First-principles data

rhombohedral Sc₃AlN₄ (No. 166)
functional: DFT-r2SCAN
volume of the unit cell (hexagonal axes): 255.8 Å³
number of formula units Z: 3

cubic ZrNi₂Sn (No. 225)
functional: DFT (LDA)
unit cell volume: 236.2 Å³
number of formula units Z: 4
volume per atom: 14.77 Å³

NbCu3 (P4/nmm)
functional: r2SCAN+SOC
volume of the unit cell: 105.4 Å³
number of formula units Z: 2

Sr5P4 (Cmce)
functional: r2SCAN+rVV10
unit cell volume (Z = 4): 991.4 Å³
volume per atom: 27.54 Å³

trigonal InGaNAs (No. 156)
functional: PET-MAD-S 1.6 (machine-learned potential)
unit cell volume (Z = 1): 75.81 Å³
volume per atom: 18.95 Å³

Mo12SnPb3 (Fm-3)
functional: PET-OMat-S (machine-learned potential)
unit cell volume: 1096 Å³
number of formula units Z: 4

tetragonal PtNiAl₂ (No. 123)
functional: optB88-vdW
unit cell volume (Z = 1): 53.74 Å³
volume per atom: 13.43 Å³

Cu3SeS (R3)
functional: DFT-r2SCAN
cell volume V (hexagonal axes, Z = 3): 238.4 Å³